Calculated properties

With PET-OMat-S (machine-learned potential), we obtain for Sn₂Si [#156] a unit cell volume (6 atoms) of 184.9 Å³ and a volume per atom of 30.82 Å³.
Calculations on Rb₂GaTa₃O₁₀ [#8] with r²SCAN yield a volume of the conventional unit cell (Z = 2) of 487.7 Å³ and a volume per atom of 15.24 Å³.
With r²SCAN, we obtain for manganese gallium sulfide [#6] a unit-cell volume (7 atoms) of 153.0 Å³.
With MACE-MPA-0 (machine-learned potential), we obtain for SiGeC₄N₈ [#215] a cell volume V of 319.6 Å³ and a number of formula units Z of 1.
Calculations on V₄RhAu₃ [#139] with optPBE-vdW yield a volume of the unit cell of 241.2 Å³ and a number of formula units Z of 2.
Calculations on CoMn2O6 [P42/mnm] with r²SCAN+U yield a unit-cell volume (Z = 2) of 162.4 Å³.
With r²SCAN, we obtain for Sr₄TeSe₃ [#74] a unit cell volume of 1046 Å³ and a number of formula units Z of 4.
With r²SCAN, we obtain for Mn₂Co₅SnB₂ [#127] a volume of the conventional unit cell of 218.4 Å³ and a number of formula units Z of 2.
Calculations on KHg₄As₃ [#166] with r²SCAN yield a unit cell volume (hexagonal axes) of 662.2 Å³, a number of formula units Z of 3 and a volume per atom of 27.59 Å³.
Calculations on Cu₂MnSiSe₂Te₂ [#42] with r²SCAN yield a unit cell volume (32 atoms) of 777.9 Å³.
Calculations on LuNi4Bi [F-43m] with r²SCAN yield a volume of the conventional unit cell of 350.9 Å³ and a number of formula units Z of 4.
With r²SCAN, we obtain for AgScTe₂ [#227] a cell volume V (64 atoms) of 1721 Å³ and a volume per atom of 26.89 Å³.
Calculations on CsK2Na [P4/mmm] with PBEsol yield a volume of the conventional unit cell (4 atoms) of 276.3 Å³.
Calculations on Ga4NP3 [P3m1] with PET-OMat-S (machine-learned potential) yield a cell volume of 148.5 Å³, a number of atoms in the cell of 8 and a volume per atom of 18.56 Å³.
Calculations on CuSc2Te2F4 [P4/mmm] with r²SCAN+rVV10 yield a unit cell volume (9 atoms) of 178.7 Å³.
With PBE+D3(BJ), we obtain for MoReS₄ [#12] a unit cell volume (Z = 4) of 408.8 Å³.
With PBEsol, we obtain for TaNbC₂ [#187] a unit-cell volume of 51.61 Å³ and a number of formula units Z of 1.
Calculations on TiMo₂NiGe₈ [#6] with vdW-DF yield a unit cell volume of 209.9 Å³ and a number of atoms in the cell of 12.
Calculations on CsK₄Cl₅ [#71] with r²SCAN+D4 yield a volume of the unit cell (20 atoms) of 665.7 Å³.
Calculations on MgGeS₂ [#166] with r²SCAN yield a unit-cell volume (hexagonal axes, 12 atoms) of 228.4 Å³ and a volume per atom of 19.03 Å³.
Calculations on Au₄Ni [#139] with MACE-MPA-0 (machine-learned potential) yield a unit cell volume (10 atoms) of 166.4 Å³ and a volume per atom of 16.64 Å³.
With PET-OMat-S+D3(BJ) (machine-learned potential), we obtain for In₂Al₃As₄Sb [#44] a unit cell volume of 523.4 Å³ and a number of formula units Z of 2.
Calculations on ZrSn₃S₈ [#166] with PBEsol yield a unit cell volume (hexagonal axes, 36 atoms) of 832.3 Å³ and a volume per atom of 23.12 Å³.
With PET-OMat-S (machine-learned potential), we obtain for NaAgYInI6 [R3] a unit cell volume (hexagonal axes) of 1231 Å³, a number of atoms in the cell of 30 and a volume per atom of 41.02 Å³.
Calculations on MgSnO3 [C2/m] with MACE-MPA-0 (machine-learned potential) yield a unit cell volume (Z = 4) of 254.8 Å³.
Calculations on AgNbCl₆ [#5] with r²SCAN+rVV10 yield a volume of the conventional unit cell (32 atoms) of 822.7 Å³.
With PBEsol, we obtain for MgZnSSe [#156] a volume of the unit cell (4 atoms) of 89.88 Å³ and a volume per atom of 22.47 Å³.
With r²SCAN, we obtain for Ba6AuIn2 [P21/c] a volume of the conventional unit cell of 881.8 Å³ and a number of formula units Z of 2.
With HSE06, we obtain for Ti3Sn [P4/mmm] a conventional cell volume (Z = 1) of 71.26 Å³.
With r²SCAN, we obtain for CaGd2SnC [P4/mmm] a volume of the unit cell (5 atoms) of 121.5 Å³.
With LDA, we obtain for LaInGe2 [P-3m1] a cell volume (Z = 2) of 190.9 Å³.
Calculations on NaTlO₂ [#166] with PBEsol yield a unit-cell volume (hexagonal axes) of 161.8 Å³ and a number of formula units Z of 3.